First-principles data

## NiIr [P4/mmm]
DFT-r2SCAN results
average Bader volume of Ni: 9.5 Å3
average Bader volume of Ir: 15.4 Å3

## Mg4InGa [P4/mmm, no. 123]
DFT-r2SCAN results
average Bader volume of Mg: 9.0 Å3
average Bader volume of In: 56.8 Å3
average Bader volume of Ga: 52.1 Å3

## AuIrF6 [P-1]
r2SCAN+rVV10 results
average Bader volume of Au: 19.0 Å3
average Bader volume of Ir: 11.8 Å3
average Bader volume of F: 13.0 Å3

## Mg2Rh3P [R-3m]
DFT-r2SCAN results
average Bader volume of Mg: 5.8 Å3
average Bader volume of Rh: 21.0 Å3
average Bader volume of P: 14.9 Å3

## LaNi4As2 [R-3m, no. 166]
DFT-r2SCAN results
average Bader volume of La: 21.7 Å3
average Bader volume of Ni: 11.9 Å3
average Bader volume of As: 18.7 Å3

## Y3Mn4Ge4 [Immm, no. 71]
DFT-r2SCAN results
average Bader volume of Y: 15.8 Å3
average Bader volume of Mn: 15.2 Å3
average Bader volume of Ge: 25.0 Å3

## BaCoP2O7 [P21/c, no. 14]
r2SCAN+U results
average Bader volume of Ba: 23.5 Å3
average Bader volume of Co: 10.8 Å3
average Bader volume of P: 2.8 Å3
average Bader volume of O: 15.5 Å3

## Y2ZrTe4 [C2/m]
r2SCAN+rVV10 results
average Bader volume of Y: 16.5 Å3
average Bader volume of Zr: 17.0 Å3
average Bader volume of Te: 41.9 Å3

## Sc3Co8In [P3m1, no. 156]
DFT-r2SCAN results
average Bader volume of Sc: 10.6 Å3
average Bader volume of Co: 14.5 Å3
average Bader volume of In: 17.8 Å3

## Ti3Nb2MoB4 [Amm2, no. 38]
DFT-r2SCAN results
average Bader volume of Ti: 10.0 Å3
average Bader volume of Nb: 14.1 Å3
average Bader volume of Mo: 15.1 Å3
average Bader volume of B: 11.3 Å3

## BaBi2O6 [P-31m, no. 162]
DFT-r2SCAN results
average Bader volume of Ba: 26.6 Å3
average Bader volume of Bi: 12.9 Å3
average Bader volume of O: 17.4 Å3

## Dy3Ir4Ge13 [Pm-3n, no. 223]
DFT-r2SCAN results
average Bader volume of Dy: 15.7 Å3
average Bader volume of Ir: 20.6 Å3
average Bader volume of Ge: 17.8 Å3

## MgPt5Au2 [I4/mmm]
DFT-r2SCAN results
average Bader volume of Mg: 4.9 Å3
average Bader volume of Pt: 17.7 Å3
average Bader volume of Au: 16.4 Å3

## Ni2Te3 [R-3m, no. 166]
r2SCAN+rVV10 results
average Bader volume of Ni: 12.4 Å3
average Bader volume of Te: 27.4 Å3

## V3Ga2Al [Cmmm]
DFT-r2SCAN results
average Bader volume of V: 12.5 Å3
average Bader volume of Ga: 18.1 Å3
average Bader volume of Al: 12.9 Å3

## AgAuNb2S4 [P-3m1]
DFT-r2SCAN results
average Bader volume of Ag: 22.5 Å3
average Bader volume of Au: 23.3 Å3
average Bader volume of Nb: 13.2 Å3
average Bader volume of S: 19.9 Å3